r2SCAN+rVV10 gives Li3CmTe3 in R-3 an electrons per atom (filled shells, Cm 6d) of 2.0, an electrons per atom (filled shells, Cm 5f) of 7.2, a band centre from the valence band top (filled shells, Cm 5f) of -3.10 eV, an electrons per atom (filled shells, Te 5s) of 1.7, a band centre from the valence band top (filled shells, Te 5s) of -10.07 eV and an electrons per atom (filled shells, Te 5p) of 4.9.
r2SCAN meta-GGA gives Ca2Ni3AlSi4 in P-4m2 a volume of 16 Å³ per atom.
r2SCAN+SOC gives the (11-20) WC-type RuB surface (5.7 Å thick film) (remark: doubtful: it includes the strain energy of another functional's geometry) a surface energy of 3.2 J/m².
r2SCAN meta-GGA gives MgW2Ir3 in P4/mmm an absorption of a small sphere in water (400 to 700 nm) of 9.8 μm²/μm³ and an absorption of a small sphere in water (700 to 1350 nm) of 4.9 μm²/μm³.
r2SCAN+U predicts that rhombohedral BiFeO3 (absolute temperature 300 K) has a cubic forces at classical thermal displacements percent of harmonic of 15, a four phonon percent of heat carrying phonons scattering of 15 and a tunnelling percent of conductivity of 14.
r2SCAN+rVV10 predicts that P4/nmm LaOF(001) on F-43m AlSb(100) has a work of separation of 0.989 J/m², a shortest distance across of 1.78 Å and an interface dipole of -1.72 eV.
r2SCAN meta-GGA gives Sc4As2SeS in P2/m (remark: metallic, and in good metals electrons carry most of the heat) a bulk over shear modulus of 1.49, a longitudinal sound speed of 6.13 km/s, a transverse sound speed of 3.65 km/s, a mean sound speed of 4.04 km/s, a Debye temperature of 445 K and a minimum lattice thermal conductivity of 1.0 W/(m K).
r2SCAN with HSE06 band edges predicts that N on O's site in Sr2ScSbO6 in P21/c (site 4e at 0.31 0.23 0.03) has an emission width at 300 K (electron capture at charge 0) of 0.67 eV.
r2SCAN+U gives Sr2CrWO6 in P21/c a field gradient Vzz (Sr) of -2.28 ×10²¹ V/m², a field gradient's asymmetry (Sr) of 0.36, a quadrupole coupling size (Sr) of 16.8 MHz, a highest NQR line (Sr) of 2.77 MHz, a field gradient Vzz (Cr) of 3.22 ×10²¹ V/m² and a field gradient's asymmetry (Cr) of 0.43.
r2SCAN meta-GGA gives a TiN contact to AlGaAs2(001) an interface energy of 1.62 J/m².
r2SCAN meta-GGA predicts that VMnRuAl in P4mm has a field gradient Vzz (Al) of -0.97 ×10²¹ V/m², a field gradient's asymmetry (Al) of 0.00, a quadrupole coupling size (Al) of 3.44 MHz and a highest NQR line (Al) of 1.03 MHz.
r2SCAN with HSE06's shift gives amorphous Si75C25 at 2.384 g/cm³ (remark: a learned potential made the glass; this method failed a lab check: refractive index) a refractive index at 633 nm of 3.609.
r2SCAN+rVV10 predicts that GaNb4Te8 in R3m has a nearest neighbours (Ga–Te) of 2.63 Å and a nearest neighbours (Nb–Te) of 2.71 Å.
r2SCAN with spin–orbit coupling predicts that Na2PHS4 in Pmn21 has a valence spin splitting of 0.00 meV and a conduction spin splitting of 0.00 meV.
HSE06 hybrid DFT gives the (10-11) ilmenite-type CaSnO3 surface (9.1 Å thick film) a surface energy of 1.3 J/m².
r2SCAN meta-GGA gives Sc2GeTe in R-3m a reflectance (450 nm) of 41 %, a reflectance (550 nm) of 39 %, a reflectance (633 nm) of 44 % and a reflectance (650 nm) of 45 %.
r2SCAN meta-GGA gives ScRh2Bi in Fm-3m a formation energy of -0.6 eV per atom.
r2SCAN meta-GGA gives Mg3HgS4 in P-43m a bulk modulus of 59 GPa.
r2SCAN+D3(BJ) gives ScMo2AlIn3 in Cmmm (Cmmm ordering, 25% unlike pairs) (remark: doubtful: it includes the strain energy of another functional's geometry) an energy relative to the Fmm2 order of -11.98 meV/atom.
r2SCAN+rVV10 gives MnCr2Se6 in C2/m a bulk modulus of 46 GPa.
r2SCAN meta-GGA predicts that Cs3RbTc2O8 in C2/m has an effective density of valence states at 300 K of 3.5e+20 per cm³ and a distance to the next valence band of its spin of 0.02 eV.
r2SCAN+rVV10 gives Ir(111) on LaGaO3(100) (orthorhombic perovskite structure) (remark: this method failed a lab check: a work of adhesion's change between two substrates) a work of separation of 1.46 J/m², a work of adhesion (at most twice the metal's surface energy) of 1.46 J/m² and a contact angle of 120 degrees.
r2SCAN shifted to the HSE06 gap gives AlCrSe3 in Pnma a refractive index at long wavelengths of 2.66, an electronic permittivity of 7.08, a refractive index at 589 nm of 3.22, a birefringence at long wavelengths of 0.111, a birefringence at 589 nm of 0.279 and an onset of direct absorption at 1 per μm of 2.07 eV.
HSE06 hybrid DFT gives a Pd dopant on a Ta site in a-Ta2O5 (arithmetic mean over sites) (remark: this method failed its lab check; a learned potential made the glass) an effective correlation energy U (charge -2) of 0.29 eV and an effective correlation energy U (charge -3) of 1.77 eV.